Computed values

Within HISS, AZTS (#7) is found to have a unit cell volume of 368.8 Å³ and a number of atoms in the cell of 16.

Co3Si2 (#187) was studied in PBEsol, where its cell volume (5 atoms) equals 57.44 Å³.

Within PBE+U, Sr4GdGa9 (R-3m) is found to have a cell volume V (hexagonal axes, Z = 3) of 1002 Å³ and a volume per atom of 23.85 Å³.

NaCdAs7O18 (R3m) was studied in r²SCAN+rVV10, where its volume of the unit cell (hexagonal axes) equals 890.2 Å³, its number of formula units Z equals 3 and its volume per atom equals 10.99 Å³.

Ir6La4O19 (#197) was studied in r2SCAN, where its volume of the unit cell equals 744.7 Å³ and its number of atoms in the cell equals 58.

Within PET-OMAD-S (machine-learned potential), Mg2S3Te2Zn3 (#160) is found to have a volume of the unit cell (hexagonal axes, 30 atoms) of 722.8 Å³.

Within r2SCAN, body-centered cubic trisilver phosphate is found to have a unit cell volume (Z = 2) of 218.2 Å³.

Within r2SCAN, CSU3 (#8) is found to have a conventional cell volume of 183.7 Å³, a number of atoms in the cell of 10 and a volume per atom of 18.37 Å³.

Within LDA, Bi3Se4 (#166) is found to have a volume of the conventional unit cell (hexagonal axes) of 573.2 Å³ and a number of atoms in the cell of 21.

Within r2SCAN, CuKSe4Y2 (#63) is found to have a cell volume V (Z = 4) of 820.5 Å³.

Within r2SCAN, AsSiV (#129) is found to have a unit-cell volume (Z = 2) of 85.44 Å³.

Within OFR2, AlCTi2 MAX phase (#194) is found to have a unit cell volume of 109.8 Å³ and a number of atoms in the cell of 8.

Within LDA, dipalladium silicide (#139) is found to have a volume of the unit cell (Z = 2) of 81.06 Å³.

Within LDA, AlInN2 (#156) is found to have a volume of the conventional unit cell of 50.19 Å³, a number of formula units Z of 1 and a volume per atom of 12.55 Å³.

dialuminum trisulfide (#146) was studied in PBEsol, where its conventional cell volume (hexagonal axes) equals 627.5 Å³ and its number of atoms in the cell equals 30.

GaInPSb (#17) was studied in revPBE0, where its unit-cell volume (8 atoms) equals 220.1 Å³.